[r2SCAN with spin-orbit coupling] TiHf3N2 (#38): mean spin splitting at the Fermi level in r2SCAN = 28 meV